Compound	Symmetry	Theory	Result
yttrium tantalate (YTaO4)	P-4m2, #115	PBE	unit-cell volume (Z = 1) 70.09 Å³
Al4AsSb2P	Pm, #6	PET-OMat-S (machine-learned potential)	unit-cell volume (8 atoms) 208.3 Å³
hcp cobalt	-	rev-vdW-DF2	unit-cell volume (2 atoms) 21.24 Å³
NaBiS2	Pmmn	PBEsol	unit-cell volume (Z = 2) 186.5 Å³